First-principles data

Formula  Space group  Functional  Result
Hg5Se4S  P3m1  r2SCAN+rVV10  cell volume V 566.4 Å³; number of formula units Z 2; volume per atom 28.32 Å³
PbHg₄Se₄Te  I4̄m2, No. 119  MACE-MPA-0 (machine-learned potential)  cell volume V (20 atoms) 685.0 Å³; volume per atom 34.25 Å³
In₂GaSbAs₄  I4̄2m, No. 121  MACE-MPA-0 (machine-learned potential)  cell volume V (Z = 2) 471.9 Å³
Ca₅B₃C₃N₃  R3m, No. 160  r2SCAN+rVV10  cell volume V (hexagonal axes) 627.9 Å³; number of formula units Z 3
TaRhSn  F4̄3m, No. 216  r2SCAN  cell volume V 233.2 Å³; number of formula units Z 4; volume per atom 19.43 Å³
Ho₂VFeO₆  P2₁/c, No. 14  PBE+U  cell volume V 230.0 Å³; number of atoms in the cell 20; volume per atom 11.50 Å³
CoInO4  P21/c  PBEsol  cell volume V (Z = 2) 125.6 Å³
ordered Cd₀.₂₅Zn₀.₇₅O  P3m1, No. 156  r2SCAN+D3(BJ)  cell volume V (8 atoms) 101.3 Å³
CoAlGe  P4/nmm  SevenNet-l3i5 (machine-learned potential)  cell volume V 86.18 Å³; number of formula units Z 2
Sc2O3  Fdd2  MACE-MPA-0 (machine-learned potential)  cell volume V (Z = 8) 453.4 Å³
KYCu₂P₂  P6₃/mmc, No. 194  HSE06  cell volume V (Z = 2) 244.4 Å³
Sr₂TiPbO₆  Amm2, No. 38  MACE-MPA-0 (machine-learned potential)  cell volume V (20 atoms) 289.7 Å³